{"compound": "BaTh2SeS4", "space_group": "I4/mcm", "method": "r2SCAN", "cell volume [Å³]": 855.0, "number of formula units Z": 4}
{"compound": "Ba3Sr", "space_group": "Pm-3m", "method": "MACE-MPA-0 (machine-learned potential)", "cell volume [Å³]": 243.5, "number of formula units Z": 1}
{"compound": "Ta-Pd-Au compound Ta3Pd7Au2", "space_group": "I4/mmm", "method": "r2SCAN", "cell volume V (Z = 2) [Å³]": 374.2, "volume per atom [Å³]": 15.59}
{"compound": "fluorite-type PtIn2", "method": "PBEsol", "unit-cell volume (12 atoms) [Å³]": 259.1}
{"compound": "MnP-type zirconium monotelluride", "method": "revTPSS", "unit cell volume [Å³]": 192.6, "number of atoms in the cell": 8}
{"compound": "Ni-Au-Ag-In compound Ni3Au2AgIn2", "space_group": "Amm2", "method": "PET-OMat-S (machine-learned potential)", "volume of the conventional unit cell (16 atoms) [Å³]": 256.4, "volume per atom [Å³]": 16.03}
{"compound": "Rb-Ba-Bi compound RbBaBi", "space_group": "P4/nmm", "method": "PBEsol", "cell volume (Z = 2) [Å³]": 309.6}
{"compound": "Ag2CdSnSTe3", "space_group": "Cm", "method": "PBEsol", "conventional cell volume (16 atoms) [Å³]": 483.9}
{"compound": "PdAu2Be3", "space_group": "Cmcm", "method": "r2SCAN", "cell volume V [Å³]": 293.3, "number of atoms in the cell": 24}
{"compound": "tin lead silicide (SnPbSi6)", "space_group": "R3m", "method": "PBEsol", "unit cell volume (hexagonal axes, 24 atoms) [Å³]": 566.1}
{"compound": "praseodymium silver antimonide (Pr3Ag3Sb4)", "space_group": "I-43d", "method": "r²SCAN+rVV10", "unit-cell volume [Å³]": 1028, "number of atoms in the cell": 40}
{"compound": "Ga4NP3", "space_group": "Pmm2", "method": "PBEsol", "volume of the conventional unit cell [Å³]": 140.8, "number of formula units Z": 1, "volume per atom [Å³]": 17.60}
{"compound": "palladium gold oxide (PdAuO2)", "space_group": "P2/m", "method": "MACE-MPA-0 (machine-learned potential)", "cell volume [Å³]": 55.78, "number of atoms in the cell": 4}
{"compound": "NbP (niobium phosphide)", "space_group": "P6_3/mmc", "method": "PET-OMAD-S (machine-learned potential)", "unit cell volume [Å³]": 62.25, "number of formula units Z": 2}
{"compound": "lawrencite (ferrous chloride)", "space_group": "R-3m", "method": "AM05", "remark": "it relaxed far from the starting structure", "unit cell volume (hexagonal axes, 9 atoms) [Å³]": 276.6, "volume per atom [Å³]": 30.73}
{"compound": "NbFe6Ge4Si2", "space_group": "P6/mmm", "method": "PBEsol", "remark": "doubtful", "unit cell volume [Å³]": 162.9, "number of formula units Z": 1}
{"compound": "stannite Cu2ZnGeSe4", "space_group": "I-42m", "method": "r2SCAN", "conventional cell volume [Å³]": 348.4, "number of formula units Z": 2, "volume per atom [Å³]": 21.77}
{"compound": "SiP (silicon phosphide)", "space_group": "C2/m", "method": "HSE06", "unit cell volume [Å³]": 1626, "number of atoms in the cell": 72}
{"compound": "HfTiN", "space_group": "Pmn21", "method": "PBE", "unit cell volume (Z = 2) [Å³]": 83.87}
{"compound": "hexagonal ReB2", "space_group": "P63/mmc", "method": "r²SCAN+rVV10", "volume of the conventional unit cell (6 atoms) [Å³]": 54.24}
{"compound": "barium palladium copper antimonide (Ba2PdCuSb2)", "space_group": "P-6m2", "method": "r2SCAN", "unit cell volume [Å³]": 178.8, "number of atoms in the cell": 6, "volume per atom [Å³]": 29.80}
{"compound": "Ru-Cu-Ga compound Ru3CuGa4", "space_group": "R-3m", "method": "PBEsol", "volume of the unit cell (hexagonal axes, Z = 3) [Å³]": 320.3}
{"compound": "Fe-Co-Pt compound FeCo2Pt5", "space_group": "Amm2", "method": "r2SCAN", "unit cell volume [Å³]": 225.7, "number of atoms in the cell": 16}
{"compound": "Fr4ZnAs2", "space_group": "R-3m", "method": "r2SCAN", "volume of the unit cell (hexagonal axes) [Å³]": 1010, "number of atoms in the cell": 21}